Crystal, Symmetry, Theory, Result
hexagonal dicobalt germanide, -, HSE12, unit cell volume (Z = 2) 66.46 Å³
PbSi₄C₅, Imm2, HSE06, unit cell volume 230.0 Å³; number of formula units Z 2
Cd₄Hg₂SeSTe₄, C2, Stillinger-Weber (force field), unit cell volume 750.4 Å³; number of atoms in the cell 24
Y₁₁Fe₄In₉, Cmmm, PBE, unit cell volume (48 atoms) 1157 Å³
Mn₂HfSe₆, P-3m1, r²SCAN+rVV10, unit cell volume 202.0 Å³; number of formula units Z 1
double perovskite Cs₂AgAsBr₆, -, r²SCAN+rVV10, unit cell volume 1281 Å³; number of atoms in the cell 40
Sc₃AlN₄, I4/mmm, PET-OMat-S (machine-learned potential), unit cell volume 174.3 Å³; number of atoms in the cell 16; volume per atom 10.89 Å³
Ti₄Cu₃Zn₂, C2/m, r2SCAN, unit cell volume 259.2 Å³; number of formula units Z 2; volume per atom 14.40 Å³
Co4Ga2O9, P-3c1, r2SCAN, unit cell volume (Z = 2) 265.8 Å³
In₃GaSbAs₃, Pm, WC, unit cell volume (8 atoms) 225.7 Å³
SiSn, Fm-3m, r2SCAN, unit cell volume 177.4 Å³; number of formula units Z 4; volume per atom 22.18 Å³
TlInB₂O₆, R-3, LDA, "unit cell volume (hexagonal axes, Z = 3) 324.4 Å³; volume per atom 10.81 Å³"